Simulation summary

Compound & Space group & Theory & NV (300 K) [per cm³] & Valence-band separation Ev1 − Ev2 within the VBM spin channel [eV] & Absolute energy difference between the majority- and minority-spin VBMs [eV] \\
\hline
KNiFeP2O8 & P2_1/c, #14 & r2SCAN+U & 2.4e+20 & 0.00 & 0.09 \\